Computed values

CaF2 [#225], H_i-La_Ca associate by r²SCAN (remark: the host may rearrange around La_Ca–H_i(-1)) → E_bind ((La_Ca–H_i)^- from La_Ca^0 + H_i^-, > 0 is attractive) 0.72 eV